Calculated properties

Compound & Space group & Theory & Formation enthalpy [eV per atom] \\
\hline
K$_{2}$Pt(PO$_{4}$)$_{2}$ & No. 147 & r2SCAN & -2.01 \\